Calculated properties

We ran PET-OMat-S (machine-learned potential) on Sc2InGaN4 (Amm2) and found that its volume of the conventional unit cell is 228.8 Å³ and its number of formula units Z is 2.

We ran MACE-MPA-0 (machine-learned potential) on Hg3S2Te (I4/mmm) and found that its conventional cell volume (Z = 2) is 295.2 Å³ and its volume per atom is 24.60 Å³.

We ran PBEsol on trigonal MgY2S3 (magnesium yttrium sulfide) (P-3m1, no. 164) and found that its unit cell volume (Z = 1) is 117.2 Å³ and its volume per atom is 19.53 Å³.

When MgTaRuAu (F-43m) is calculated with LDA, the cell volume (Z = 4) is 251.8 Å³ and the volume per atom is 15.74 Å³.

When tetragonal MgCu2SnSe4 (magnesium copper tin selenide) (I-4, no. 82) is calculated with PET-OMAD-S (machine-learned potential), the cell volume V (Z = 2) is 376.9 Å³.

When KCrTi2O6 (C2/m) is calculated with r2SCAN+U, the unit-cell volume (40 atoms) is 507.2 Å³.

We ran SevenNet-0 (machine-learned potential) on Sn2Zn2Se3Te (P4/mmm) and found that its conventional cell volume is 197.6 Å³, its number of formula units Z is 1 and its volume per atom is 24.70 Å³.

When rhombohedral In2Sb2Se3Te3 (R3m, no. 160) is calculated with PBE+D3(BJ), the volume of the conventional unit cell (hexagonal axes) is 843.4 Å³, the number of formula units Z is 3 and the volume per atom is 28.11 Å³.

We ran HSE06 on full-Heusler TiFe2Ge (Fm-3m) and found that its volume of the unit cell (Z = 4) is 186.4 Å³.

When tetragonal Nb5Ni2 intermetallic (I4/mmm, no. 139) is calculated with r2SCAN, the cell volume V (Z = 2) is 222.9 Å³.

We ran r2SCANh on orthorhombic Sr2NbO3N (Aem2, no. 39) and found that its volume of the unit cell is 413.6 Å³ and its number of atoms in the cell is 28.

When orthorhombic Sc2NiB4 (scandium nickel boride) (Ibam, no. 72) is calculated with PBEsol, the volume of the unit cell is 345.0 Å³, the number of atoms in the cell is 28 and the volume per atom is 12.32 Å³.